- AlFe3 in I4/mmm: HSE (remark: doubtful: the run may have ended in a false, metastable or unconverged electronic or spin state) total magnetization per formula unit 7.97 μ_B
- GaNiRhMn in Pmmm: HSE (remark: another spin order may be lower) total spin moment 4.90 μB per formula unit
- LaAgTiO4 in P4/nmm: HSEsol M_tot 0.00 μB per formula unit
- Pd3Cs2 in C2/m: r²SCAN (remark: the magnetic order is undecided) M_tot 0.2 μB per formula unit
- CsCaP in P63/mmc: r2SCAN+rVV10 net magnetic moment 0.00 μB/formula unit
- Th2AmAs3 in Immm: r2SCAN+rVV10 magnetic moment per formula unit 0.00 μB
- Be3TaN3 in P63/mmc: r²SCAN total spin moment per formula unit 0.00 μB
- Au3V4SrO12 in P-1: r²SCAN (remark: another spin order may be lower) M_tot 0.90 μB per formula unit
- TeCl4 in Fdd2: r2SCAN+rVV10 net magnetic moment 0.00 μB/formula unit
- ZrFeCo4 in F-43m: LDA magnetic moment 6.96 μB/formula unit
- Rb3LaF6 in P21/c: PBE0 net moment 0.00 μB/formula unit
- Re2Ti2SrBa3O12 in I-42d: r²SCAN magnetic moment 0.00 μB per formula unit